Calculated properties

AlN (space group F-43m) was studied in DFT (r2SCAN), where its volume of the conventional unit cell equals 83.28 Å³, its number of formula units Z equals 4 and its volume per atom equals 10.41 Å³. Within DFT (r2SCAN), Cd5Se4S (space group P3m1) is found to have a volume of the conventional unit cell of 563.0 Å³, a number of atoms in the cell of 20 and a volume per atom of 28.15 Å³. Within DFT-PBEsol, ZrSc<sub>4</sub>C<sub>4</sub> (space group I4/m) is found to have a conventional cell volume of 252.1 Å³, a number of atoms in the cell of 18 and a volume per atom of 14.00 Å³. FeMn<sub>3</sub>TiHf (space group P6<sub>3</sub>/mmc) was studied in DFT-PBE, where its volume of the conventional unit cell (Z = 4) equals 316.8 Å³. Within hybrid DFT (HSE06), AuAg<sub>2</sub>Pd<sub>3</sub>O<sub>6</sub> (space group P2/m) is found to have a cell volume V (12 atoms) of 164.4 Å³. Zn<sub>2</sub>LiBO<sub>4</sub> (space group Pc) was studied in DFT (r2SCAN), where its volume of the conventional unit cell equals 149.4 Å³ and its number of formula units Z equals 2. Within rVV10, NbWZr2S8 (space group P3m1) is found to have a cell volume of 252.9 Å³ and a number of formula units Z of 1. Within DFT (r2SCAN), TiYSi (space group P4/nmm) is found to have a unit cell volume of 124.1 Å³ and a number of atoms in the cell of 6. Ni<sub>2</sub>IrGe<sub>2</sub>Si (space group P4mm) was studied in DFT (LDA), where its cell volume V (6 atoms) equals 79.63 Å³ and its volume per atom equals 13.27 Å³. Within revPBE, simple cubic Bi (space group Pm-3m) is found to have a cell volume V (1 atom) of 35.94 Å³. Al<sub>2</sub>GaIn<sub>2</sub>N<sub>5</sub> (space group I-4m2) was studied in DFT (r2SCAN), where its unit cell volume equals 250.1 Å³ and its number of formula units Z equals 2. Within r2SCAN+rVV10, GaCsTe<sub>2</sub> (space group C2/c) is found to have a conventional cell volume of 2490 Å³ and a number of atoms in the cell of 64.